orthorhombic Y3Co4As4 [Immm, #71]; PBEsol+DMFT; largest long-lived d-shell local moment in the paramagnetic state 0.290 μB; instantaneous d-shell moment (maximum over sites) 1.432 μB; quasi-particle mass in units of the bare band mass 1.417
tetragonal AgCuF4 [I4/mcm, #140]; r2SCAN+U; E_form -1.52 eV atom⁻¹